Compound, Symmetry, Functional, "ħω_p (intraband, unscreened) [eV]", Minimum unscreened ħω_p over polarizations [eV], Lowest volume plasmon energy E_p [eV], −ε_1/ε_2 at 633 nm, Solar absorptance of an opaque sample [%], T_lum (film thickness 10 nm) [%]
rhombohedral LaRhPt₂Ga₄, "R3̄m, no. 166", r²SCAN, 4.42, 2.73, 14.56, 0.06, 43, 31
hexagonal YNi₂Al, "P6₃/mmc, no. 194", r²SCAN, 5.14, 4.22, 14.10, 0.14, 37, 30